[r²SCAN] TiMoC2 (P63/mmc): cell volume V (Z = 4) = 162.4 Å³